DFT results

r2SCAN+U run on monoclinic Fe4Ta2O9 (No. 9) finished: electron effective mass = 4.40 m_e
GW (G0W0 from r2SCAN) run on scheelite-type barium tungsten oxide (No. 88) finished: calculated smallest direct gap = 7.283 eV